Simulation summary

ScGaN2 in P3m1, #156, on the lattice of ScInN2 by PBE0 => calculated band gap 3.1 eV
HfCl2 in R3m, #160 by r²SCAN+rVV10 => volume 21 Å³ per atom
HgZn3S4 in I-42m, #121 by r²SCAN => energy of formation -0.8 eV per atom
cubic BP, at 5 GPa by PBEsol => mean electron mass 0.31 electron masses [measured: BP (zincblende, F-43m) at ambient pressure: electron mass 0.67 m_e (300 K)]
TaWMoAl in F-43m by SevenNet-l3i5 (machine-learned potential) => lowest optical phonon at the zone centre (negative if imaginary) 115.2 cm⁻¹
Sc2RuAl3 in P63/mmc, #194 by r²SCAN (remark: the magnetic order is undecided) => largest atomic moment 0.12 μB, magnetisation 0.05 T, size of the spin polarisation at Fermi level 20 %, lead of parallel spins over the best other order 1 meV per magnetic atom
K3Cu8Se6 in C2/m, #12 by PBE => energy of formation -0.5 eV per atom
Tl2BeF4 in P3, #143 by r²SCAN, static, by perturbation theory => powder-averaged static d 1.50 pm/V, largest static d for like polarisations 2.12 pm/V
GaAs, doped with 10^19.5 cm⁻³ Be, grown at 480 °C with anion share 0.5 by HSE (33% exact exchange) defect energies in mass action => log10 of the holes per cm³ 19.49, log10 of the compensating charge per cm³ 17.39, log10 of the solubility per cm³ 19.18, supersaturation 0.0992 eV
LaScGa2O6 in I-42m, #121 by r²SCAN => calculated band gap 3.6 eV
AlB2-type TiB2 in P6/mmm, #191 by PBE => density of states within about 0.2 eV of the Fermi level 0.130 states/eV per atom, resistivity times mean free path, ρλ (mean over directions) 23.49 10⁻¹⁶ Ω m², resistivity times mean free path, ρλ (in the basal plane) 21.45 10⁻¹⁶ Ω m², resistivity times mean free path, ρλ (along c) 28.97 10⁻¹⁶ Ω m²
Co3Si in P63/mmc, #194 by r²SCAN => volume 11 Å³ per atom
SrIn2 in P63/mmc by r²SCAN, for the best-conducting or the mean polarisation (remark: above a zero of ε1 at 0.31 eV that is too damped to count) => energy of the lowest plasmon for the best-conducting or the mean polarisation 10.92 eV
AgHgAsTe3 in Cc by r²SCAN+rVV10 => density 7.25 g/cm³, energy above competing phases 14 meV/atom, cohesive energy 2.48 eV/atom
WC-type TaC in P-6m2 by r²SCAN => density 13.86 g/cm³, cohesive energy 8.05 eV/atom, states at Fermi level 0.379 per eV per atom [measured: TaC (B1, Fm-3m): cohesive energy 8.473 eV per atom; TaC (Fm-3m): density 14.48 g/cm³ (theoretical (fully dense))]
(C2N2)(Cl2) in R-3m, #166 by r²SCAN+D4 => density 1.75 g/cm³, energy above competing phases 555 meV/atom